Calculated properties

Cs2KBiCl6 (P21/c)
functional: r2SCAN+rVV10
unit-cell volume: 692.2 Å³
number of formula units Z: 2
volume per atom: 34.61 Å³

AlCu₂InS₃Se (P1)
functional: DFT (r2SCAN)
unit-cell volume: 163.8 Å³
number of atoms in the cell: 8
volume per atom: 20.48 Å³